Computed values

At the DFT (PBEsol) level, Ce2Pt4ZnSn3 in P-4m2 shows a cell volume V (10 atoms) of 209.1 Å³.

At the hybrid DFT (HSE06) level, Br1 Cl5 Cs2 in No. 11 shows a cell volume of 595.7 Å³ and a number of formula units Z of 2.

According to PET-OMat-S (machine-learned potential), Au1 C2 Ge1 Hf4 in No. 38 has a volume of the conventional unit cell of 260.1 Å³, a number of formula units Z of 2 and a volume per atom of 16.26 Å³.

At the DFT (PBEsol) level, Li8Sn in I4/mmm shows a volume of the conventional unit cell (Z = 2) of 342.6 Å³.

At the DFT (PBEsol) level, Ac2SeSTe in P3m1 shows a cell volume V (Z = 1) of 166.3 Å³ and a volume per atom of 33.27 Å³.

At the DFT (PBEsol) level, ZrTiO4 in I41/a shows a unit cell volume of 253.9 Å³ and a number of atoms in the cell of 24.

At the r2SCAN+D4 level, Cd1 S4 Sb2 in No. 12 shows a conventional cell volume of 379.3 Å³, a number of atoms in the cell of 14 and a volume per atom of 27.09 Å³.

At the DFT (r2SCAN) level, KAu(IO3)4 in C2 shows a unit cell volume of 585.4 Å³, a number of atoms in the cell of 36 and a volume per atom of 16.26 Å³.

According to DFT (PBE), Ni1 O2 Zn1 in No. 1 has a unit-cell volume of 92.24 Å³ and a number of formula units Z of 2.

At the PET-MAD-S 1.6 (machine-learned potential) level, AgGaOS in Pmm2 shows a volume of the conventional unit cell (Z = 1) of 68.88 Å³.

According to r2SCAN+D3(BJ), At1 La1 S1 in No. 12 has a unit cell volume (Z = 4) of 438.0 Å³.

At the PET-MAD-S 1.6 (machine-learned potential) level, ordered In₀.₅Al₀.₅P₀.₅Sb₀.₅ in No. 17 shows a unit cell volume of 217.9 Å³, a number of atoms in the cell of 8 and a volume per atom of 27.24 Å³.